First-principles data

With PBE+D3(BJ), we obtain for rhombohedral LiAsO₂ (R-3m) a conventional cell volume (hexagonal axes) of 126.9 Å³ and a number of formula units Z of 3.

Calculations on rhombohedral EuTl₂As₂ (R-3m) with r²SCAN+rVV10 yield a conventional cell volume (hexagonal axes, 15 atoms) of 435.3 Å³ and a volume per atom of 29.02 Å³.

With PET-OMAD-S (machine-learned potential), we obtain for VWSi4 (P4/mmm) a conventional cell volume of 77.72 Å³ and a number of formula units Z of 1.

Calculations on triclinic Pa₂SnO₆ (P-1) with r²SCAN+rVV10 yield a conventional cell volume (36 atoms) of 515.9 Å³.

Calculations on inverse perovskite Yb₃SnO with r²SCAN+rVV10 yield a conventional cell volume of 105.9 Å³ and a number of atoms in the cell of 5.

With r²SCAN+rVV10, we obtain for trigonal CaInPuBr₆ (P-31c) a conventional cell volume (Z = 2) of 650.9 Å³.

Calculations on monoclinic HfZrS₄ (P2₁/m) with MACE-MPA-0 (machine-learned potential) yield a conventional cell volume of 246.9 Å³ and a number of formula units Z of 2.

With r²SCAN, we obtain for rhombohedral Ba₂AuO₂F (R-3m) a conventional cell volume (hexagonal axes, Z = 3) of 401.1 Å³.

Calculations on scacchite (MnCl₂) with vdW-DF2 yield a conventional cell volume (hexagonal axes) of 220.1 Å³, a number of atoms in the cell of 9 and a volume per atom of 24.46 Å³.

Calculations on monoclinic Fe₂MnNiB₄ (Pm) with PBEsol yield a conventional cell volume of 62.46 Å³ and a number of atoms in the cell of 8.

With r²SCAN, we obtain for orthorhombic TiW (Cmmm) a conventional cell volume of 64.21 Å³, a number of formula units Z of 2 and a volume per atom of 16.05 Å³.

Calculations on TiWAl6 (C2/m) with PBEsol yield a conventional cell volume (16 atoms) of 241.3 Å³.

Calculations on cubic TiNiSn (F-43m) with LAK yield a conventional cell volume (Z = 4) of 215.5 Å³.

Calculations on Ag3Si2 (R-3m) with HSE06 yield a conventional cell volume (hexagonal axes) of 247.5 Å³ and a number of formula units Z of 3.

Calculations on B19 WIr (Pmma) with r²SCAN yield a conventional cell volume of 59.81 Å³ and a number of atoms in the cell of 4.

With PBEsol, we obtain for B2 HfRu a conventional cell volume of 33.08 Å³ and a number of atoms in the cell of 2.

With optB88-vdW, we obtain for AgAlS2 (P3m1) a conventional cell volume (4 atoms) of 75.02 Å³ and a volume per atom of 18.76 Å³.

Calculations on hexagonal MoW₃O₈ (P-6m2) with PET-OMAD-S+D3(BJ) (machine-learned potential) yield a conventional cell volume (12 atoms) of 135.9 Å³.

Calculations on monoclinic Pt₂Ir₂SiGe₃ (Pm) with PET-OMat-S (machine-learned potential) yield a conventional cell volume of 128.5 Å³ and a number of formula units Z of 1.

With B3LYP, we obtain for monoclinic In₄AlAs₂Sb₃ (Cm) a conventional cell volume of 649.6 Å³, a number of formula units Z of 2 and a volume per atom of 32.48 Å³.

With r²SCAN+rVV10, we obtain for orthorhombic Na₂Co₂O₅ (Ccc2) a conventional cell volume of 565.6 Å³ and a number of formula units Z of 4.

Calculations on orthorhombic Cr₂MoB₁₂ (Immm) with PBEsol yield a conventional cell volume of 230.4 Å³ and a number of formula units Z of 2.

With r²SCAN, we obtain for MgTiTeO6 (P312) a conventional cell volume (Z = 1) of 100.7 Å³ and a volume per atom of 11.19 Å³.

With PBE+D3(BJ), we obtain for monoclinic Mg₂ZnCl₆ (C2/m) a conventional cell volume (Z = 2) of 392.0 Å³.